Simulation summary

Compound & Space group & Functional & Result \\
\hline
tetragonal Sn$_{3}$Au$_{4}$Ba$_{2}$Sb & P$\bar{4}$m2 & DFT (r2SCAN) & mean Bader atomic volume of barium 27.2 Å³; mean Bader atomic volume of gold 27.7 Å³; mean Bader atomic volume of tin 24.3 Å³; mean Bader atomic volume of antimony 27.4 Å³ \\
orthorhombic Ba$_{2}$GeSe & Cmcm & r2SCAN+rVV10 & mean Bader atomic volume of barium 30.1 Å³; mean Bader atomic volume of germanium 36.5 Å³; mean Bader atomic volume of selenium 43.0 Å³ \\
orthorhombic Sn$_{2}$SrS$_{4}$ & Pnma & r2SCAN+rVV10 & mean Bader atomic volume of strontium 19.6 Å³; mean Bader atomic volume of tin 21.2 Å³; mean Bader atomic volume of sulfur 35.3 Å³ \\
monoclinic Al$_{3}$GaW$_{3}$Ge$_{2}$ & C2 & DFT (r2SCAN) & mean Bader atomic volume of tungsten 21.3 Å³; mean Bader atomic volume of gallium 15.3 Å³; mean Bader atomic volume of aluminum 6.9 Å³; mean Bader atomic volume of germanium 17.4 Å³ \\
Au4Zn2Ga & Cmcm & DFT (r2SCAN) & mean Bader atomic volume of gold 20.4 Å³; mean Bader atomic volume of zinc 11.2 Å³; mean Bader atomic volume of gallium 13.6 Å³ \\
cubic Fe$_{3}$Ti$_{3}$N & Fd$\bar{3}$m & DFT (r2SCAN) & mean Bader atomic volume of titanium 10.1 Å³; mean Bader atomic volume of iron 14.8 Å³; mean Bader atomic volume of nitrogen 11.4 Å³ \\
tetragonal PtPd$_{12}$Sb$_{3}$ & P4/mmm & DFT (r2SCAN) & mean Bader atomic volume of palladium 15.5 Å³; mean Bader atomic volume of platinum 17.7 Å³; mean Bader atomic volume of antimony 17.0 Å³ \\
Sc8Fe2Au & C2/m & DFT (r2SCAN) & mean Bader atomic volume of scandium 14.8 Å³; mean Bader atomic volume of iron 35.3 Å³; mean Bader atomic volume of gold 42.3 Å³ \\
cubic Np$_{3}$AgRb$_{4}$O$_{12}$ & Im$\bar{3}$m & r2SCAN+U & mean Bader atomic volume of rubidium 22.4 Å³; mean Bader atomic volume of silver 17.1 Å³; mean Bader atomic volume of neptunium 13.9 Å³; mean Bader atomic volume of oxygen 14.3 Å³ \\
tetragonal Nb$_{2}$Ta$_{2}$BaO$_{6}$ & P4/mmm & DFT (r2SCAN) & mean Bader atomic volume of barium 21.6 Å³; mean Bader atomic volume of tantalum 11.9 Å³; mean Bader atomic volume of niobium 13.2 Å³; mean Bader atomic volume of oxygen 11.9 Å³ \\
tetragonal Sc$_{2}$Ba$_{3}$O$_{7}$ & I4/mmm & DFT (r2SCAN) & mean Bader atomic volume of barium 23.5 Å³; mean Bader atomic volume of scandium 8.1 Å³; mean Bader atomic volume of oxygen 14.6 Å³ \\
monoclinic PaCo$_{2}$Cs$_{2}$O$_{6}$ & P2$_{1}$/m & r2SCAN+U & mean Bader atomic volume of cesium 32.7 Å³; mean Bader atomic volume of cobalt 14.2 Å³; mean Bader atomic volume of protactinium 15.9 Å³; mean Bader atomic volume of oxygen 16.6 Å³ \\
LaMoN3 & P21/m & DFT (r2SCAN) & mean Bader atomic volume of lanthanum 20.9 Å³; mean Bader atomic volume of molybdenum 11.4 Å³; mean Bader atomic volume of nitrogen 17.4 Å³ \\
RbInCrCl6 & C2 & r2SCAN+U+rVV10 & mean Bader atomic volume of rubidium 28.7 Å³; mean Bader atomic volume of indium 13.7 Å³; mean Bader atomic volume of chromium 11.6 Å³; mean Bader atomic volume of chlorine 32.2 Å³ \\
orthorhombic Pt$_{3}$Pd$_{3}$Cr$_{2}$ & Pmmm & DFT (r2SCAN) & mean Bader atomic volume of chromium 10.0 Å³; mean Bader atomic volume of palladium 15.2 Å³; mean Bader atomic volume of platinum 17.7 Å³ \\
Ag7Se3F & Cm & DFT (r2SCAN) & mean Bader atomic volume of silver 18.7 Å³; mean Bader atomic volume of selenium 23.4 Å³; mean Bader atomic volume of fluorine 12.6 Å³ \\
ZrNi2Si2 & I4/mmm & DFT (r2SCAN) & mean Bader atomic volume of zirconium 13.7 Å³; mean Bader atomic volume of nickel 12.9 Å³; mean Bader atomic volume of silicon 14.2 Å³ \\
CsCoAmS3 & Cmcm & r2SCAN+rVV10 & mean Bader atomic volume of cesium 36.6 Å³; mean Bader atomic volume of cobalt 12.9 Å³; mean Bader atomic volume of americium 19.2 Å³; mean Bader atomic volume of sulfur 30.4 Å³ \\
Sr3YTi2O9 & P-3m1 & DFT (r2SCAN) & mean Bader atomic volume of strontium 17.0 Å³; mean Bader atomic volume of yttrium 11.5 Å³; mean Bader atomic volume of titanium 6.7 Å³; mean Bader atomic volume of oxygen 14.0 Å³ \\
hexagonal Zn$_{6}$Au$_{6}$Y & P6/mmm & DFT (r2SCAN) & mean Bader atomic volume of yttrium 14.4 Å³; mean Bader atomic volume of gold 21.8 Å³; mean Bader atomic volume of zinc 11.9 Å³ \\
NaZn13-type Cu$_{13}$La & - & DFT (r2SCAN) & mean Bader atomic volume of lanthanum 21.7 Å³; mean Bader atomic volume of copper 12.9 Å³ \\
monoclinic Ac$_{2}$PrCs$_{3}$Se$_{6}$ & C2/m & r2SCAN+rVV10 & mean Bader atomic volume of cesium 39.7 Å³; mean Bader atomic volume of praseodymium 21.4 Å³; mean Bader atomic volume of actinium 26.3 Å³; mean Bader atomic volume of selenium 41.8 Å³ \\
TlCaInSe3 & Cmcm & r2SCAN+rVV10 & mean Bader atomic volume of thallium 31.3 Å³; mean Bader atomic volume of calcium 13.9 Å³; mean Bader atomic volume of indium 19.3 Å³; mean Bader atomic volume of selenium 36.6 Å³ \\
Sr3Sb2O & Cmcm & r2SCAN+rVV10 & mean Bader atomic volume of strontium 20.1 Å³; mean Bader atomic volume of antimony 48.3 Å³; mean Bader atomic volume of oxygen 18.5 Å³ \\
hexagonal lanthanum monoxide & P6$_{3}$/m & r2SCAN+rVV10 & mean Bader atomic volume of lanthanum 33.4 Å³; mean Bader atomic volume of oxygen 16.5 Å³ \\
orthorhombic AlFeCsF$_{6}$ & Pnma & r2SCAN+U & mean Bader atomic volume of cesium 35.0 Å³; mean Bader atomic volume of iron 9.6 Å³; mean Bader atomic volume of aluminum 3.0 Å³; mean Bader atomic volume of fluorine 14.0 Å³ \\
orthorhombic SrAgNaBr$_{4}$ & Imma & r2SCAN+rVV10 & mean Bader atomic volume of sodium 9.4 Å³; mean Bader atomic volume of silver 25.5 Å³; mean Bader atomic volume of strontium 19.3 Å³; mean Bader atomic volume of bromine 41.1 Å³ \\
orthorhombic InO$_{2}$H & Pnnm & DFT (r2SCAN) & mean Bader atomic volume of indium 11.7 Å³; mean Bader atomic volume of oxygen 13.1 Å³; mean Bader atomic volume of hydrogen 1.1 Å³ \\
RbFeCl3·2H2O & Pcca & r2SCAN+U & mean Bader atomic volume of rubidium 28.1 Å³; mean Bader atomic volume of iron 10.5 Å³; mean Bader atomic volume of oxygen 17.7 Å³; mean Bader atomic volume of hydrogen 2.0 Å³; mean Bader atomic volume of chlorine 30.6 Å³ \\
trigonal CdAgLaAs$_{2}$ & P3m1 & DFT (r2SCAN) & mean Bader atomic volume of lanthanum 22.4 Å³; mean Bader atomic volume of silver 22.0 Å³; mean Bader atomic volume of cadmium 21.1 Å³; mean Bader atomic volume of arsenic 28.1 Å³ \\
rhombohedral La$_{8}$C$_{3}$NCl$_{4}$ & R$\bar{3}$m & DFT (r2SCAN) & mean Bader atomic volume of lanthanum 23.3 Å³; mean Bader atomic volume of carbon 19.4 Å³; mean Bader atomic volume of nitrogen 16.4 Å³; mean Bader atomic volume of chlorine 27.7 Å³ \\
orthorhombic InSc$_{3}$B$_{4}$ & Pmmm & DFT (r2SCAN) & mean Bader atomic volume of scandium 10.3 Å³; mean Bader atomic volume of indium 26.0 Å³; mean Bader atomic volume of boron 11.6 Å³ \\